DFT results

Compound & Space group & Theory & Result \\
\hline
Zr₄W₂Al₃C₃ & C2/c, no. 15 & DFT-r2SCAN & mean Bader effective charge Q_B of Zr 1.55 e; mean Bader effective charge Q_B of W 0.17 e; mean Bader effective charge Q_B of Al -0.29 e; mean Bader effective charge Q_B of C -1.90 e \\
Hf₄RuRh₃ & I4/mmm, no. 139 & DFT-r2SCAN & mean Bader effective charge Q_B of Hf 1.60 e; mean Bader effective charge Q_B of Ru -1.58 e; mean Bader effective charge Q_B of Rh -1.61 e \\
Mg4Pt2GaSi & P-6m2 & DFT-r2SCAN & mean Bader effective charge Q_B of Mg 1.56 e; mean Bader effective charge Q_B of Pt -3.08 e; mean Bader effective charge Q_B of Ga 0.00 e; mean Bader effective charge Q_B of Si -0.08 e \\
NbRhP & Pnma, no. 62 & DFT-r2SCAN & mean Bader effective charge Q_B of Nb 1.29 e; mean Bader effective charge Q_B of Rh -0.49 e; mean Bader effective charge Q_B of P -0.81 e \\
HfFeRuGa & I4̄m2, no. 119 & DFT-r2SCAN & mean Bader effective charge Q_B of Hf 1.46 e; mean Bader effective charge Q_B of Fe -0.28 e; mean Bader effective charge Q_B of Ru -1.22 e; mean Bader effective charge Q_B of Ga 0.05 e \\
LaAg₆Zn₂ & P4/mmm, no. 123 & DFT-r2SCAN & mean Bader effective charge Q_B of La 1.52 e; mean Bader effective charge Q_B of Ag -0.19 e; mean Bader effective charge Q_B of Zn -0.20 e \\
La3Cu2AgIn3 & P-62m & DFT-r2SCAN & mean Bader effective charge Q_B of La 1.33 e; mean Bader effective charge Q_B of Cu -0.94 e; mean Bader effective charge Q_B of Ag -0.83 e; mean Bader effective charge Q_B of In -0.43 e \\
LaCrO3 & Pnma & r2SCAN+U & mean Bader effective charge Q_B of La 2.14 e; mean Bader effective charge Q_B of Cr 1.86 e; mean Bader effective charge Q_B of O -1.33 e \\
Sr₃Ga₄ & Immm, no. 71 & DFT-r2SCAN & mean Bader effective charge Q_B of Sr 1.33 e; mean Bader effective charge Q_B of Ga -0.99 e \\
Na₄UHf₃S₈ & R3̄m, no. 166 & DFT-r2SCAN & mean Bader effective charge Q_B of Na 0.86 e; mean Bader effective charge Q_B of U 1.85 e; mean Bader effective charge Q_B of Hf 2.00 e; mean Bader effective charge Q_B of S -1.41 e \\
Mg₂CrF₆ & P4₂/mnm, no. 136 & r2SCAN+U & mean Bader effective charge Q_B of Mg 1.80 e; mean Bader effective charge Q_B of Cr 1.62 e; mean Bader effective charge Q_B of F -0.87 e \\
CoIn2TeO8 & Cmmm & r2SCAN+U & mean Bader effective charge Q_B of Co 1.79 e; mean Bader effective charge Q_B of In 2.05 e; mean Bader effective charge Q_B of Te 3.45 e; mean Bader effective charge Q_B of O -1.17 e \\
C8H8CoN4O2S2 & P21/c & r2SCAN+rVV10 & mean Bader effective charge Q_B of Co 1.35 e; mean Bader effective charge Q_B of C 0.38 e; mean Bader effective charge Q_B of O -0.63 e; mean Bader effective charge Q_B of N -1.06 e; mean Bader effective charge Q_B of H 0.09 e; mean Bader effective charge Q_B of S 0.18 e \\
K₃Na₂IrO₆ & C2/m, no. 12 & DFT-r2SCAN & mean Bader effective charge Q_B of K 0.82 e; mean Bader effective charge Q_B of Na 0.87 e; mean Bader effective charge Q_B of Ir 2.39 e; mean Bader effective charge Q_B of O -1.10 e \\
beta-BaZr(PO₄)₂ & - & DFT-r2SCAN & mean Bader effective charge Q_B of Ba 1.72 e; mean Bader effective charge Q_B of Zr 2.81 e; mean Bader effective charge Q_B of P 3.90 e; mean Bader effective charge Q_B of O -1.54 e \\
InGa₂Sn & Cmcm, no. 63 & DFT-r2SCAN & mean Bader effective charge Q_B of In 0.26 e; mean Bader effective charge Q_B of Ga -0.11 e; mean Bader effective charge Q_B of Sn -0.05 e \\
PdAuF5 & C2/c & DFT-r2SCAN & mean Bader effective charge Q_B of Pd 1.64 e; mean Bader effective charge Q_B of Au 1.22 e; mean Bader effective charge Q_B of F -0.57 e \\
Cs2RbInSb2 & Ibam & r2SCAN+rVV10 & mean Bader effective charge Q_B of Cs 0.70 e; mean Bader effective charge Q_B of Rb 0.70 e; mean Bader effective charge Q_B of In 0.40 e; mean Bader effective charge Q_B of Sb -1.25 e \\
Zr₆Co₂N & P2₁/c, no. 14 & DFT-r2SCAN & mean Bader effective charge Q_B of Zr 1.06 e; mean Bader effective charge Q_B of Co -2.23 e; mean Bader effective charge Q_B of N -1.93 e \\
La₅YAu₆ & Immm, no. 71 & DFT-r2SCAN & mean Bader effective charge Q_B of La 1.48 e; mean Bader effective charge Q_B of Y 1.76 e; mean Bader effective charge Q_B of Au -1.52 e \\
Ag₃NiSb₃S₈ & R3̄m, no. 166 & DFT-r2SCAN & mean Bader effective charge Q_B of Ag 0.52 e; mean Bader effective charge Q_B of Ni 0.89 e; mean Bader effective charge Q_B of Sb 1.32 e; mean Bader effective charge Q_B of S -0.80 e \\
MgHfRhIr & F4̄3m, no. 216 & DFT-r2SCAN & mean Bader effective charge Q_B of Mg 1.60 e; mean Bader effective charge Q_B of Hf 1.75 e; mean Bader effective charge Q_B of Rh -1.31 e; mean Bader effective charge Q_B of Ir -2.04 e \\
RbNaVTe3 & Cmcm & r2SCAN+rVV10 & mean Bader effective charge Q_B of Rb 0.83 e; mean Bader effective charge Q_B of Na 0.83 e; mean Bader effective charge Q_B of V 1.21 e; mean Bader effective charge Q_B of Te -0.96 e \\
NiPd3Pt12 & P4/mmm & DFT-r2SCAN & mean Bader effective charge Q_B of Ni 0.58 e; mean Bader effective charge Q_B of Pd 0.19 e; mean Bader effective charge Q_B of Pt -0.10 e \\
ScZrSn₂ & P2/c, no. 13 & DFT-r2SCAN & mean Bader effective charge Q_B of Sc 1.43 e; mean Bader effective charge Q_B of Zr 1.23 e; mean Bader effective charge Q_B of Sn -1.33 e \\
Sr₆AuAs₂N & P2₁/c, no. 14 & r2SCAN+rVV10 & mean Bader effective charge Q_B of Sr 1.32 e; mean Bader effective charge Q_B of Au -1.78 e; mean Bader effective charge Q_B of As -2.06 e; mean Bader effective charge Q_B of N -2.04 e \\
Hf₂CuC & Cmcm, no. 63 & DFT-r2SCAN & mean Bader effective charge Q_B of Hf 1.65 e; mean Bader effective charge Q_B of Cu -1.07 e; mean Bader effective charge Q_B of C -2.23 e \\
Sc3ZrN4 & Cmmm & DFT-r2SCAN & mean Bader effective charge Q_B of Sc 1.83 e; mean Bader effective charge Q_B of Zr 2.17 e; mean Bader effective charge Q_B of N -1.92 e \\
Y6SnGe2Te3 & C2/m & r2SCAN+rVV10 & mean Bader effective charge Q_B of Y 1.72 e; mean Bader effective charge Q_B of Sn -1.90 e; mean Bader effective charge Q_B of Ge -2.10 e; mean Bader effective charge Q_B of Te -1.40 e \\
C₁₅H₁₂ClNO₅ & P1̄, no. 2 & r2SCAN+rVV10 & mean Bader effective charge Q_B of C 0.19 e; mean Bader effective charge Q_B of H 0.13 e; mean Bader effective charge Q_B of O -0.93 e; mean Bader effective charge Q_B of N 0.39 e; mean Bader effective charge Q_B of Cl -0.18 e \\
UVO₅ & Pbcm, no. 57 & r2SCAN+U & mean Bader effective charge Q_B of U 2.93 e; mean Bader effective charge Q_B of V 2.35 e; mean Bader effective charge Q_B of O -1.06 e \\
SrAgZn₂Sn & Imm2, no. 44 & DFT-r2SCAN & mean Bader effective charge Q_B of Sr 1.40 e; mean Bader effective charge Q_B of Ag -0.51 e; mean Bader effective charge Q_B of Zn -0.17 e; mean Bader effective charge Q_B of Sn -0.55 e \\